PET-OMat-S (machine-learned potential) gives CuMnO2 (P-1) a volume of the conventional unit cell (4 atoms) of 48.50 Å³ and a volume per atom of 12.12 Å³.
MACE-MPA-0 (machine-learned potential) predicts that Co4Fe3Pd5 (Pmmm) has a volume of the conventional unit cell (12 atoms) of 160.5 Å³.
PET-OMAD-S (machine-learned potential) predicts that CaLaSn6 (P4/mmm) has a volume of the conventional unit cell (8 atoms) of 209.3 Å³.
DFT-PBEsol predicts that Al5SiS4 (I4/m) has a volume of the conventional unit cell of 336.3 Å³ and a number of atoms in the cell of 20.
DFT-PBE predicts that Cl4CuV (I-4) has a volume of the conventional unit cell of 350.8 Å³ and a number of formula units Z of 2.
r2SCAN+U gives Ca2Fe2O5 (Pmm2) a volume of the conventional unit cell of 109.0 Å³, a number of atoms in the cell of 9 and a volume per atom of 12.11 Å³.
WC gives Se2W (P42/mnm) a volume of the conventional unit cell (Z = 2) of 126.1 Å³ and a volume per atom of 21.02 Å³.
DFT-r2SCAN gives F7Li4Sc (P-1) a volume of the conventional unit cell (Z = 1) of 138.6 Å³.
DFT-r2SCAN predicts that ordered In0.4Ga0.6P0.6Sb0.4 (R3m) has a volume of the conventional unit cell (hexagonal axes, 30 atoms) of 774.5 Å³.
DFT-r2SCAN gives Cu3FS3Te (R3m) a volume of the conventional unit cell (hexagonal axes, Z = 3) of 443.5 Å³ and a volume per atom of 18.48 Å³.
DFT-r2SCAN predicts that C4Hf11N16Sc9 (C2/m) has a volume of the conventional unit cell of 932.8 Å³ and a number of formula units Z of 2.
SevenNet-0 (machine-learned potential) predicts that CuInN2Rb (P-4m2) has a volume of the conventional unit cell of 98.41 Å³ and a number of formula units Z of 1.
DFT (LDA) predicts that AlIn2N8Sc4Y (C2/m) has a volume of the conventional unit cell (32 atoms) of 365.5 Å³ and a volume per atom of 11.42 Å³.
DFT (LDA) gives HfInMg2 (P4/mmm) a volume of the conventional unit cell (Z = 1) of 79.49 Å³.
r2SCAN+rVV10 predicts that SSn (P63mc) has a volume of the conventional unit cell (8 atoms) of 209.8 Å³.
DFT-PBEsol predicts that AgPtSi2Sr (I-4m2) has a volume of the conventional unit cell (10 atoms) of 186.8 Å³.
MACE-MPA-0+D3(BJ) (machine-learned potential) predicts that HfSeHI (R3m) has a volume of the conventional unit cell (hexagonal axes, 12 atoms) of 248.5 Å³ and a volume per atom of 20.71 Å³.
DFT-r2SCAN gives In2Ir (P4/mmm) a volume of the conventional unit cell of 61.15 Å³ and a number of formula units Z of 1.
rSCAN gives Heusler Ru2SnTi (Fm-3m) a volume of the conventional unit cell of 244.8 Å³ and a number of formula units Z of 4.
PET-OMat-S (machine-learned potential) gives Au3In (Fm-3m) a volume of the conventional unit cell (16 atoms) of 302.5 Å³.
DFT-r2SCAN predicts that TiCr2Ge6 (C222) (remark: doubtful) has a volume of the conventional unit cell (18 atoms) of 273.9 Å³.
DFT-PBEsol gives CsMoO6Te (P312) a volume of the conventional unit cell (9 atoms) of 162.2 Å³.
DFT-r2SCAN gives C2NSe3Zr6 (C2/m) a volume of the conventional unit cell (Z = 2) of 396.0 Å³ and a volume per atom of 16.50 Å³.
DFT-PBEsol gives ordered Cd0.5Mg0.5S (R3m) a volume of the conventional unit cell (hexagonal axes, 12 atoms) of 282.2 Å³.